compound & symmetry & theory & average formation energy E$_f$ for a vacancy set [eV] \\
\hline
FeTi & Pm$\bar{3}$m & r2SCAN meta-GGA & 1.84 \\
Al$_2$Mo$_3$Si$_4$ & C2 & r2SCAN meta-GGA & 2.62 \\
ScNbSi & P4/nmm & r2SCAN meta-GGA & 2.59 \\
TiW3 & Fm-3m & r2SCAN meta-GGA & 3.45 \\